Simulation summary

LiLuTe2 [#164] | MACE-MPA-0 (machine-learned potential) | volume of the unit cell (Z = 1) 110.6 Å³ | volume per atom 27.65 Å³
Sr3YO4 [#139] | r2SCAN | volume of the unit cell (16 atoms) 257.8 Å³ | volume per atom 16.11 Å³
normal spinel magnesium orthotitanate [#227] | PBEsol | volume of the unit cell (56 atoms) 587.9 Å³
ytterbium hexaboride (YbB6) [#221] | vdW-DF2 | volume of the unit cell (Z = 1) 71.40 Å³
ZrTiSe4 [P2/m] | rVV10 | volume of the unit cell (6 atoms) 145.4 Å³
Co2FeSi [Fm-3m] | vdW-DF3-opt2 | volume of the unit cell (16 atoms) 174.4 Å³
CrCoGe [#63] | r2SCAN | volume of the unit cell (12 atoms) 151.1 Å³
BaWS4 [#14] | r²SCAN+rVV10 | volume of the unit cell 674.4 Å³ | number of formula units Z 4 | volume per atom 28.10 Å³
Cu3ScAl2SiSe8 [#81] | r2SCAN | volume of the unit cell (15 atoms) 344.4 Å³ | volume per atom 22.96 Å³
Sc2NbPt6Ni3 [#12] | r2SCAN | volume of the unit cell 351.2 Å³ | number of formula units Z 2
Ti4AlCO2 [#194] | r2SCAN | volume of the unit cell (Z = 2) 183.4 Å³
NaGaH [#166] | MACE-MPA-0 (machine-learned potential) | volume of the unit cell (hexagonal axes) 309.9 Å³ | number of atoms in the cell 18 | volume per atom 17.22 Å³
Cu2FeSiS4 [#121] | SevenNet-l3i5 (machine-learned potential) (remark: not the ground state) | volume of the unit cell 287.9 Å³ | number of formula units Z 2 | volume per atom 18.00 Å³
potassium manganese phosphate (KMnPO4) [#2] | r²SCAN+U | volume of the unit cell 419.2 Å³ | number of formula units Z 4 | volume per atom 14.97 Å³
Mg2CdSe3 [#12] | PET-MAD-S 1.6 (machine-learned potential) | volume of the unit cell 513.3 Å³ | number of atoms in the cell 24
LaFe2Si2 [#139] | WC | volume of the unit cell 158.2 Å³ | number of atoms in the cell 10